Calculations on TaCu6Al5 (Cmmm) with PBEsol yield a crystallographic density D_x of 7.245 g/cm³, a mean nearest-neighbor separation of 2.515 Å, a lattice parameter a of 4.072 Å, a b of 12.54 Å, a length of lattice vector c of 6.259 Å and a ⟨d_NN⟩ (Cu site, 14-fold coordination) of 2.767 Å. Calculations on NbCuGa (Amm2) with r2SCAN yield a crystallographic density D_x of 8.72 g/cm³, an energy relative to competing phases of 52 meV/atom, an atomization energy per atom of 4.65 eV atom⁻¹ and a DOS(E_F) of 0.36 per eV per atom. Calculations on R-phase bismuth iron oxide with r2SCAN yield a crystallographic density D_x of 8.34 g/cm³, an energy relative to competing phases of 8 meV/atom and an atomization energy per atom of 4.57 eV atom⁻¹. Experiment gives it a density of 8.38 g/cm³ (bulk). With r2SCAN, we obtain for GeAs (C2/c) a crystallographic density D_x of 4.68 g/cm³, an energy relative to competing phases of 27 meV/atom and an atomization energy per atom of 3.41 eV atom⁻¹. Experiment gives GeAs (tetragonal high-pressure phase (distorted NaCl), quenched, I4mm) a density of 6.1 g/cm³ (X-ray density). Calculations on InOsO4 (P21/c) with r2SCAN yield a crystallographic density D_x of 8.77 g/cm³, an energy relative to competing phases of -12 meV/atom and an atomization energy per atom of 5.06 eV atom⁻¹. Calculations on YInAl2O6 (Pmn21) with r2SCAN yield a crystallographic density D_x of 5.87 g/cm³, an energy relative to competing phases of 50 meV/atom and an atomization energy per atom of 6.15 eV atom⁻¹. With r²SCAN+D4, we obtain for Al8C32PN15H32Br24 (P1) a crystallographic density D_x of 2.64 g/cm³ and an energy relative to competing phases of 223 meV/atom. Calculations on BaAu3In2 (Cmcm) with r2SCAN yield a crystallographic density D_x of 10.5 g/cm³. Calculations on V6C5 (Cmmm) (NSP calculation) with r2SCAN yield a crystallographic density D_x of 5.80 g/cm³, an atomization energy per atom of 6.54 eV atom⁻¹ and a DOS(E_F) of 0.563 per eV per atom. Calculations on HfV2Rh9 (P-3m1) with r2SCAN yield a crystallographic density D_x of 11.95 g/cm³, a mean nearest-neighbor separation of 2.659 Å, a lattice parameter a of 5.409 Å, a length of lattice vector c of 6.615 Å, an average nearest-neighbor distance around V (CN = 12) of 2.689 Å and an average nearest-neighbor distance around Hf (CN = 12) of 2.733 Å. Calculations on amorphous Ge–As–Te (24 at.% Ge, 32 at.% As and 44 at.% Te) with r²SCAN+rVV10 (remark: a learned potential made the glass) yield a mass density ρ_m of 5.25 g/cm³. Calculations on VW (Cmmm) with r2SCAN yield a crystallographic density D_x of 13.46 g/cm³, an energy relative to competing phases of 0 meV/atom, an atomization energy per atom of 6.40 eV atom⁻¹ and a DOS(E_F) of 0.81 per eV per atom.